Calculated properties

When RaPbSi<sub>2</sub>O<sub>6</sub> in Cmcm (evaluated at temperature T = 300 K) is calculated with DFT-r2SCAN, the κ-weighted median phonon lifetime for transport along the least conductive direction is 8.9 ps.